With AM05, we obtain for SnCu (No. 191) a cell volume (Z = 3) of 112.4 Å³.

With r²SCAN, we obtain for WNd2O6 (No. 142) a cell volume V (72 atoms) of 1030 Å³ and a volume per atom of 14.30 Å³.

Calculations on TiZr2GeO8 (No. 121) with r²SCAN yield a unit cell volume of 249.8 Å³, a number of formula units Z of 2 and a volume per atom of 10.41 Å³.

Calculations on Y3Au2Si (P4/mmm) with PET-MAD-S 1.6 (machine-learned potential) yield a unit cell volume (Z = 1) of 136.6 Å³ and a volume per atom of 22.77 Å³.

With HSE, we obtain for In3Al2GaP5Bi (No. 8) a volume of the conventional unit cell of 592.2 Å³, a number of atoms in the cell of 24 and a volume per atom of 24.68 Å³.

Calculations on Hf2Sr2BaO7 (No. 139) with r2SCANh yield a volume of the unit cell of 358.3 Å³ and a number of formula units Z of 2.

Calculations on Hf6Cu7Zn16 (Fm-3m) with r²SCAN yield a conventional cell volume (Z = 4) of 1692 Å³.

Calculations on SnCdO2 (No. 99) with vdW-DF yield a volume of the conventional unit cell (4 atoms) of 80.66 Å³ and a volume per atom of 20.17 Å³.

With r²SCAN, we obtain for SnCuV2 (No. 12) a volume of the unit cell (Z = 40) of 2450 Å³.

With vdW-DF2, we obtain for In2Al4N3As3 (P3m1) a conventional cell volume (Z = 1) of 233.8 Å³ and a volume per atom of 19.48 Å³.

With r²SCAN, we obtain for WPbO4 (No. 141) a unit cell volume of 416.2 Å³ and a number of formula units Z of 4.

With MACE-MPA-0 (machine-learned potential), we obtain for ScGe2TaO6 (Fm-3m) a cell volume V of 530.4 Å³ and a number of atoms in the cell of 40.